CuFeBr2Cl2 (space group P1, No. 1); r²SCAN+U+rVV10; volume: 25.7 Å³/atom
NiRhZn6 (space group Fmmm, No. 69); r2SCAN; computed band gap: 0.00 eV
AgBiMo2O8 (space group I-4, No. 82); r2SCAN; strongest Raman line: 870 cm-1; strongest Raman line percent of area: 23; strongest Raman line efficiency: 1300 ×10⁻⁹ per cm per sr; total Raman efficiency: 5700 ×10⁻⁹ per cm per sr; mean electronic permittivity: 5.51
monoclinic ZrO2, samarium on the zirconium site; r²SCAN with HSE06 band edges; zero phonon line (electron capture at charge 0): 4.45 eV; relaxation energy (electron capture at charge 0): 1.26 eV; mean phonon energy (electron capture at charge 0): 65 meV; lower bound on the Huang Rhys factor (electron capture at charge 0): 19.3; classical barrier to nonradiative capture (electron capture at charge 0): 2.02 eV; emission peak if radiative (electron capture at charge 0): 3.19 eV